Simulation summary

compound	space group	method	result
Ag₂PdSn	F4̄3m, No. 216	r²SCAN	average net Bader charge per Ag atom -0.02 e; average net Bader charge per Pd atom -0.43 e; average net Bader charge per Sn atom 0.46 e
C8H10MnN12	P-1	r2SCAN+rVV10	average net Bader charge per Mn atom 1.52 e; average net Bader charge per C atom 0.69 e; average net Bader charge per N atom -0.79 e; average net Bader charge per H atom 0.24 e
AgIrO₄	P1̄, No. 2	r²SCAN	average net Bader charge per Ag atom 0.95 e; average net Bader charge per Ir atom 2.10 e; average net Bader charge per O atom -0.76 e
FrSeO₂F	P2₁/m, No. 11	r²SCAN	average net Bader charge per Fr atom 0.93 e; average net Bader charge per Se atom 2.05 e; average net Bader charge per O atom -1.14 e; average net Bader charge per F atom -0.70 e
Li₂AgPbCl₆	C2/c, No. 15	r2SCAN+rVV10	average net Bader charge per Li atom 0.90 e; average net Bader charge per Ag atom 0.84 e; average net Bader charge per Pb atom 1.37 e; average net Bader charge per Cl atom -0.67 e
Hf6CoSb2	P-62m	r²SCAN	average net Bader charge per Hf atom 0.97 e; average net Bader charge per Co atom -2.20 e; average net Bader charge per Sb atom -1.82 e
ScPdZn₄	F4̄3m, No. 216	r²SCAN	average net Bader charge per Sc atom 1.56 e; average net Bader charge per Pd atom -0.72 e; average net Bader charge per Zn atom -0.21 e
AuS₃Br	P1, No. 1	r2SCAN+rVV10	average net Bader charge per Au atom 0.23 e; average net Bader charge per S atom 0.05 e; average net Bader charge per Br atom -0.40 e
K₂Zn₂Be₂Si₃O₁₁	Imma, No. 74	r²SCAN	average net Bader charge per K atom 0.87 e; average net Bader charge per Zn atom 1.36 e; average net Bader charge per Be atom 1.77 e; average net Bader charge per Si atom 3.32 e; average net Bader charge per O atom -1.63 e
TlCeMgS₃	Pnma, No. 62	r2SCAN+rVV10	average net Bader charge per Tl atom 0.59 e; average net Bader charge per Ce atom 1.90 e; average net Bader charge per Mg atom 1.67 e; average net Bader charge per S atom -1.39 e
LaSc₂Pd₃	P4/mmm, No. 123	r²SCAN	average net Bader charge per La atom 1.22 e; average net Bader charge per Sc atom 1.60 e; average net Bader charge per Pd atom -1.47 e
Nb₁₄RhGa	Cmmm, No. 65	r²SCAN	average net Bader charge per Nb atom 0.16 e; average net Bader charge per Rh atom -1.46 e; average net Bader charge per Ga atom -0.79 e
Ba₂IrZn	R3m, No. 160	r2SCAN+rVV10	average net Bader charge per Ba atom 0.84 e; average net Bader charge per Ir atom -1.59 e; average net Bader charge per Zn atom -0.08 e
La₅Pt₃	P6₃/mcm, No. 193	r²SCAN	average net Bader charge per La atom 1.18 e; average net Bader charge per Pt atom -1.97 e
CaMgSb₂	Pnma, No. 62	r2SCAN+rVV10	average net Bader charge per Ca atom 1.42 e; average net Bader charge per Mg atom 1.54 e; average net Bader charge per Sb atom -1.48 e
HfZrTiNi₄As₄	Pm, No. 6	r²SCAN	average net Bader charge per Hf atom 1.62 e; average net Bader charge per Zr atom 1.64 e; average net Bader charge per Ti atom 1.42 e; average net Bader charge per Ni atom -0.21 e; average net Bader charge per As atom -0.96 e